First-principles data

compound & symmetry & method & result \\
\hline
K5CoSeO2 & P4/mmm & MS-PBEl & conventional cell volume 261.2 Å³; number of formula units Z 1 \\
triclinic V₃Cr₆Mo₃Ge₄ & P1 & DFT-PBEsol & conventional cell volume 204.1 Å³; number of formula units Z 1 \\
rhombohedral SnSiGeC & R3m & PET-OMAD-S (machine-learned potential) & conventional cell volume (hexagonal axes) 219.8 Å³; number of formula units Z 3 \\
trigonal BaCaSi₄ & P-3m1 & PET-OMat-S (machine-learned potential) & conventional cell volume 140.9 Å³; number of formula units Z 1 \\